Simulation summary

Formula; Space group; Method; Remark; Result
O6PtSrTe; P312; r2SCAN; signs depend on the cell's orientation; "piezoelectric strain coefficient (d14) -2.8 pC/N; piezoelectric strain coefficient (d22) -2.5 pC/N"
LiNbO3-type MgO3Ti; R3c; r2SCAN; signs depend on the cell's orientation; "piezoelectric strain coefficient (d15) 33.8 pC/N; piezoelectric strain coefficient (d22) 8.0 pC/N; piezoelectric strain coefficient (d31) -0.4 pC/N; piezoelectric strain coefficient (d33) 7.5 pC/N"
BiRhTe; P213; r2SCAN; signs depend on the cell's orientation; piezoelectric strain coefficient (d14) -5.3 pC/N
MgHgSi2As4; I-4; r2SCAN; signs depend on the cell's orientation; "piezoelectric strain coefficient (d14) 3.4 pC/N; piezoelectric strain coefficient (d15) 0.6 pC/N; piezoelectric strain coefficient (d31) 1.4 pC/N; piezoelectric strain coefficient (d36) -2.5 pC/N"
Nb3O24P6Y; R3; r2SCAN; signs depend on the cell's orientation; "piezoelectric strain coefficient (d11) -0.6 pC/N; piezoelectric strain coefficient (d14) 0.7 pC/N; piezoelectric strain coefficient (d15) 0.5 pC/N; piezoelectric strain coefficient (d22) 0.4 pC/N; piezoelectric strain coefficient (d31) 1.3 pC/N; piezoelectric strain coefficient (d33) -0.8 pC/N"
H7N2O5PV; P21; r2SCAN+U+rVV10 and HSE06; signs depend on the cell's orientation; "piezoelectric strain coefficient (d34) 6.4 pC/N; piezoelectric strain coefficient (d36) -2.8 pC/N"
KNdSiS4; P21; r2SCAN+rVV10 and r2SCAN; signs depend on the cell's orientation; "piezoelectric strain coefficient (d34) -4.9 pC/N; piezoelectric strain coefficient (d36) 2.4 pC/N"
Sr2ScGaS5; Cmc21; r2SCAN; signs depend on the cell's orientation; "piezoelectric strain coefficient (d15) 3.8 pC/N; piezoelectric strain coefficient (d24) -2.0 pC/N; piezoelectric strain coefficient (d31) 0.4 pC/N; piezoelectric strain coefficient (d32) 4.4 pC/N; piezoelectric strain coefficient (d33) -2.0 pC/N"
Ca6Ni5O15; P21; r2SCAN+U and HSE06; signs depend on the cell's orientation; "piezoelectric strain coefficient (d34) -0.9 pC/N; piezoelectric strain coefficient (d36) 0.1 pC/N"
BiCaO3; R3; r2SCAN; signs depend on the cell's orientation; "piezoelectric strain coefficient (d11) -3.7 pC/N; piezoelectric strain coefficient (d14) 5.2 pC/N; piezoelectric strain coefficient (d15) 1.5 pC/N; piezoelectric strain coefficient (d22) 5.8 pC/N; piezoelectric strain coefficient (d31) 0.9 pC/N; piezoelectric strain coefficient (d33) 4.0 pC/N"
Be4Na10O17Si4; P-43m; r2SCAN; signs depend on the cell's orientation; piezoelectric strain coefficient (d14) 7.5 pC/N
O6V2Zr; Cm; r2SCAN+U and HSE06; signs depend on the cell's orientation; "piezoelectric strain coefficient (d31) -7.2 pC/N; piezoelectric strain coefficient (d32) 1.5 pC/N; piezoelectric strain coefficient (d33) 13.6 pC/N; piezoelectric strain coefficient (d35) 17.4 pC/N"